Task: estimate the r2SCAN result for Ni8AlGe2 [C2/m, No. 12].
Answer: PDOS(EF) of nickel 3d orbitals per eV per atom of Ni 0.81, PDOS(EF) of aluminum 3p orbitals per eV per atom of Al 0.23, PDOS(EF) of germanium 4s orbitals per eV per atom of Ge 0.091 and PDOS(EF) of germanium 4p orbitals per eV per atom of Ge 0.30

Task: estimate the r2SCAN result for Ta6Al7 [R-3m].
Answer: free-carrier plasma energy without interband screening 3.66 eV, smallest principal Drude plasma energy ħω_p 3.27 eV, energy of the lowest-lying plasmon 19.52 eV, opaque-surface solar absorptance α_sol 41 %, T_vis of a 10 nm film 19 % and width of the hyperbolic region 0.00 eV

Task: estimate the r2SCAN+rVV10 result for a Ti2GaN(0001)/cubic TaN(100) junction.
Answer: work of separation 3.99 J/m2, d_min (film–substrate) 2.03 Å and work function of Ti2GaN minus that of TaN 1.80 eV

Q: What does PBEsol give for CsAuTe2Se (1 0 0) [C2/c, No. 15] (d_slab = 9.7 Å)?
A: The surface energy σ is 0.24 J/m2.